When cerium replacing calcium (CeCa) in CaO (in the growth that favours it most) is calculated with r²SCAN with HSE06 band edges (remark: further charges may be stable), the formation energy with Fermi level at valence band top (charge +2) is -6.59 eV and the formation energy with Fermi level at valence band top (charge +1) is -3.81 eV.